When 2H-SnS2 in P-3m1 is calculated with PET-OMATPES (a learned potential that was trained on r²SCAN), at its own relaxed structure and not DFT's, the cell volume V (3 atoms) is 73.17 Å³. When Au2GdSi2 in P4/nmm is calculated with r2SCAN meta-GGA, the cell volume V is 187.6 Å³, the number of formula units Z is 2 and the volume per atom is 18.76 Å³.